First-principles data

1. monoclinic Mg$_2$CdSe$_3$ (space group Cc), interstitial H (H$_{\mathrm{i}}$), in the growth that favours it most: r2SCAN+rVV10 with HSE06 band edges midgap formation energy 1.74 eV
2. tetragonal GaCrTiO$_6$ (space group P4$_2$nm): r2SCAN+U size of the Cr NMR quadrupolar coupling C$_Q$ 20.3 MHz, highest Cr NQR frequency 10.2 MHz, main component V$_{zz}$ of the EFG tensor at Ti 3.00 ×10²¹ V/m², η$_Q$(Ti) 0.67, size of the Ti NMR quadrupolar coupling C$_Q$ 17.9 MHz, highest Ti NQR frequency 3.65 MHz
3. tetragonal Au$_8$Sn (space group I4/mmm): PBEsol cell volume per atom 17.6 A^3/atom
4. monoclinic AgInZrTe$_3$(010) slab (space group P2$_1$/m), 4.1 Å film: mBEEF surface ionization potential (IP) 5.64 eV
5. orthorhombic La$_2$CuSi$_3$ (space group Fmmm): r²SCAN DOS at E$_F$ 0.31 per eV per atom
6. A15 Ti3Hg (space group Pm-3n): r²SCAN stiffness coefficient c$_{11}$ 242 GPa, stiffness coefficient c$_{12}$ 62.0 GPa, stiffness coefficient c$_{44}$ 69.3 GPa
7. monoclinic Sr$_2$YUO$_6$ (space group P2$_1$/c): r2SCAN+U net magnetization 0.10 μB per atom
8. orthorhombic AlGa$_3$AsSb$_3$ (space group Pmm2): PET-OMAD-S (machine-learned potential) (remark: without LO-TO splitting) highest-frequency Γ mode without LO–TO splitting 328 cm-1